compound & space group & method & result \\
\hline
La6Pt13Zn4 & Im-3m & r²SCAN & Zn 3d orbital occupancy per atom 10; normalized first moment of the occupied Zn 3d projected density of states about E$_F$ -7.32 eV \\
CoPrGe$_2$ & No. 63 & r²SCAN & Pr 5d orbital occupancy per atom 2.3; normalized first moment of the occupied Pr 5d projected density of states about E$_F$ -2.61 eV; Co 3d orbital occupancy per atom 8.0; normalized first moment of the occupied Co 3d projected density of states about E$_F$ -1.61 eV; Ge 4s orbital occupancy per atom 1.4; normalized first moment of the occupied Ge 4s projected density of states about E$_F$ -8.85 eV \\
GaAu$_3$Ca$_3$ & No. 12 & r²SCAN & Au 5d orbital occupancy per atom 9.8; normalized first moment of the occupied Au 5d projected density of states about E$_F$ -4.88 eV; Ga 4s orbital occupancy per atom 1.6; normalized first moment of the occupied Ga 4s projected density of states about E$_F$ -6.19 eV; Ga 4p orbital occupancy per atom 2.8; normalized first moment of the occupied Ga 4p projected density of states about E$_F$ -2.71 eV \\
PtMg$_2$Ge$_2$ & No. 12 & r²SCAN & Pt 5d orbital occupancy per atom 9.1; normalized first moment of the occupied Pt 5d projected density of states about E$_F$ -4.21 eV; Ge 4s orbital occupancy per atom 1.6; normalized first moment of the occupied Ge 4s projected density of states about E$_F$ -9.04 eV; Ge 4p orbital occupancy per atom 3.4; normalized first moment of the occupied Ge 4p projected density of states about E$_F$ -3.61 eV \\
Sn$_2$AlNi$_7$As$_2$ & No. 139 & r²SCAN & Sn 5p orbital occupancy per atom 2.6; normalized first moment of the occupied Sn 5p projected density of states about E$_F$ -3.33 eV; As 4s orbital occupancy per atom 1.7; normalized first moment of the occupied As 4s projected density of states about E$_F$ -11.35 eV; As 4p orbital occupancy per atom 3.6; normalized first moment of the occupied As 4p projected density of states about E$_F$ -3.69 eV \\
VCu$_2$Te$_3$ & No. 12 & r²SCAN & Te 5p orbital occupancy per atom 4.5; normalized first moment of the occupied Te 5p projected density of states about E$_F$ -3.02 eV \\
TlRbIBr & No. 123 & r2SCAN+rVV10 & Rb 4p orbital occupancy per atom 6.0; centre of gravity of the occupied Rb 4p states with respect to the top of the valence band -9.93 eV; Tl 6s orbital occupancy per atom 2.0; centre of gravity of the occupied Tl 6s states with respect to the top of the valence band -4.04 eV; Tl 6p orbital occupancy per atom 0.8; I 5p orbital occupancy per atom 5.6 \\
ZrCu3Zn2 & P63/mmc & r²SCAN & Zr 4d orbital occupancy per atom 3.4; normalized first moment of the occupied Zr 4d projected density of states about E$_F$ -2.12 eV; Cu 3d orbital occupancy per atom 9.7; normalized first moment of the occupied Cu 3d projected density of states about E$_F$ -3.32 eV; Zn 3d orbital occupancy per atom 10; normalized first moment of the occupied Zn 3d projected density of states about E$_F$ -7.37 eV \\
Sn$_2$Ga$_3$RhLa$_3$ & No. 189 & r²SCAN & Sn 5p orbital occupancy per atom 2.7; normalized first moment of the occupied Sn 5p projected density of states about E$_F$ -2.05 eV \\
NbRhCuGa & F-43m & r²SCAN & Nb 4d orbital occupancy per atom 4.3; centre of gravity of the occupied Nb 4d states with respect to the top of the valence band -2.69 eV; Rh 4d orbital occupancy per atom 8.2; centre of gravity of the occupied Rh 4d states with respect to the top of the valence band -3.09 eV; Cu 3d orbital occupancy per atom 9.7; centre of gravity of the occupied Cu 3d states with respect to the top of the valence band -3.18 eV \\
Ga$_7$Pd$_5$La & No. 44 & r²SCAN & Ga 4s orbital occupancy per atom 1.1; normalized first moment of the occupied Ga 4s projected density of states about E$_F$ -6.50 eV; Ga 4p orbital occupancy per atom 2.0; normalized first moment of the occupied Ga 4p projected density of states about E$_F$ -3.61 eV \\
InMgSr$_6$ & No. 139 & r²SCAN & In 5s orbital occupancy per atom 1.7; normalized first moment of the occupied In 5s projected density of states about E$_F$ -5.06 eV; In 5p orbital occupancy per atom 3.6; normalized first moment of the occupied In 5p projected density of states about E$_F$ -1.02 eV \\